Computed values

r²SCAN predicts that ErAgW2O8 in C2/m (at 600 K) has an a-axis lattice thermal conductivity of a single 100 nm grain of 1.0 W/m-K, a lattice thermal conductivity along the b axis within a single 100 nm grain of 1.0 W/m-K and a phonon thermal conductivity in the c direction inside one 100 nm grain of 1.1 W/m-K. r²SCAN gives WSb2O6 in P21, #4 (at 300 K) an a-axis lattice thermal conductivity of a single 100 nm grain of 2.3 W/m-K, a lattice thermal conductivity along the b axis within a single 100 nm grain of 1.7 W/m-K and a phonon thermal conductivity in the c direction inside one 100 nm grain of 1.8 W/m-K. r²SCAN gives MgZn2F6 in P42/mnm, #136 (at 300 K) an a-axis lattice thermal conductivity of a single 100 nm grain of 5.4 W/m-K, a lattice thermal conductivity along the b axis within a single 100 nm grain of 5.4 W/m-K and a phonon thermal conductivity in the c direction inside one 100 nm grain of 6.1 W/m-K. r²SCAN predicts that AlCmO3 in R-3c, #167 (at 300 K) has an a-axis lattice thermal conductivity of a single 100 nm grain of 4.7 W/m-K, a lattice thermal conductivity along the b axis within a single 100 nm grain of 4.7 W/m-K and a phonon thermal conductivity in the c direction inside one 100 nm grain of 7.0 W/m-K.